First-principles data

formula	space group	functional	effective longitudinal optical phonon frequency [meV]
Tb4N2Se3	C2/m	r2SCAN	37
Cd2GeAs4	Pnma	r2SCAN	16